Simulation summary

MoF4 (molybdenum tetrafluoride) [P1] was studied in r2SCAN+U+rVV10, where its net magnetic moment equals 0.00 μB/formula unit.

KTlHg2Te4 [I-42m] was studied in r2SCAN+rVV10, where its net magnetic moment equals 0.00 μB/formula unit.

Within r2SCAN meta-GGA, Y9Sb7O24 [Cmm2] is found to have a net magnetic moment of 0.00 μB/formula unit.

CoOF (cobalt oxyfluoride) [Pmn21] was studied in r2SCAN+U, where its net magnetic moment equals 0.00 μB/formula unit.

Within r2SCAN+rVV10, CsTaWN4 [R-3m] is found to have a net magnetic moment of 0.00 μB/formula unit.

Cu3Co4Ni5 [Pmm2] was studied in DFT-LDA (remark: another spin order may be lower), where its net magnetic moment equals 9.28 μB/formula unit.

V2CrGe6 [C222] was studied in r2SCAN meta-GGA, where its net magnetic moment equals 1.97 μB/formula unit.

Within r2SCAN+rVV10, ZnInI3 [P42/nmc] is found to have a net magnetic moment of 0.00 μB/formula unit.